monoclinic In<sub>5</sub>S<sub>7</sub> [C2/m, no. 12] by r2SCAN, harmonic -> ratio of the lowest phonon gap's upper edge to its lower (1 if there is no gap) by r2SCAN 1, zero-point energy by r2SCAN 31.9 meV per atom, vibrational entropy at 298 K by r2SCAN 416 J/(mol K)
orthorhombic Al<sub>5</sub>GaAs<sub>6</sub> [Pmm2, no. 25] by r²SCAN -> lowest optical phonon at the zone centre (negative if imaginary) 59.53 cm⁻¹, mean linear thermal expansion coefficient at 300 K 4.409 10⁻⁶/K, mean Grüneisen parameter at 300 K 0.624, heat capacity at constant pressure at 300 K 266.3 J/(mol K), entropy at 298.15 K 332.9 J/(mol K)
monoclinic V<sub>2</sub>TiS<sub>4</sub> [C2/m, no. 12] by r²SCAN -> energy above hull 33 meV/atom, cohesive energy 5.09 eV/atom, states at Fermi level 0.20 per eV per atom, unenhanced Sommerfeld coefficient 3.36 mJ/(mol K²), density 3.86 g/cm³
monoclinic MnNiS<sub>4</sub> [C2/m, no. 12] by r2SCAN+rVV10 -> vibrational entropy (50 K) 9.0 J/(mol K), vibrational entropy (100 K) 34.8 J/(mol K), vibrational entropy (200 K) 96.0 J/(mol K), vibrational entropy (298 K) 145.2 J/(mol K), vibrational entropy (600 K) 242.4 J/(mol K), vibrational entropy (1000 K) 317.4 J/(mol K)
monoclinic ZrHfSc<sub>3</sub> [C2/m, no. 12] by r²SCAN -> energy above hull 65 meV/atom, cohesive energy 4.77 eV/atom, states at Fermi level 1.33 per eV per atom, unenhanced Sommerfeld coefficient 15.70 mJ/(mol K²), density 5.62 g/cm³, formation energy with spin-orbit coupling 0.053 eV/atom
orthorhombic In<sub>3</sub>Zn<sub>2</sub>La<sub>3</sub> [Cmcm, no. 63] by r²SCAN -> energy above hull 32 meV/atom, cohesive energy 3.32 eV/atom, states at Fermi level 0.41 per eV per atom, unenhanced Sommerfeld coefficient 7.76 mJ/(mol K²), density 6.82 g/cm³
amorphous Si43C36H21 at 2.448 g/cm³ by r2SCAN+rVV10 (remark: a learned potential made the glass) -> vibrational entropy at 300 K 1.170 k_B per atom, zero-point energy 126 meV/atom
Ba3Pt4Zn2In2 [P-3m1] by r²SCAN -> energy above hull 74 meV/atom, cohesive energy 4.04 eV/atom, states at Fermi level 0.35 per eV per atom, unenhanced Sommerfeld coefficient 9.1 mJ/(mol K²), density 8.85 g/cm³, formation energy with spin-orbit coupling -0.672 eV/atom
orthorhombic AlPd<sub>2</sub>Ba<sub>5</sub>O<sub>11</sub> [Pnma, no. 62] by r²SCAN -> energy above hull 15 meV/atom, cohesive energy 5.05 eV/atom, states at Fermi level 0.37 per eV per atom, unenhanced Sommerfeld coefficient 16.5 mJ/(mol K²), density 6.10 g/cm³
monoclinic CoBa<sub>2</sub>N<sub>2</sub> (010) [C2/m, no. 12], 5.6 Å thick film by PBEsol+DMFT -> electronic heat capacity coefficient γ 55.20 mJ/(mol K²)
PdAsSe3 [P21/m] by r2SCAN+rVV10 -> energy above hull 70 meV/atom, cohesive energy 3.31 eV/atom, states at Fermi level 0.75 per eV per atom, unenhanced Sommerfeld coefficient 8.80 mJ/(mol K²), density 6.46 g/cm³
rock-salt LiI by r2SCAN, harmonic, at constant volume -> harmonic heat capacity at 298 K by r2SCAN 48.2 J/(mol K); vs observed: heat capacity 50.02 J/(mol K) (298 K)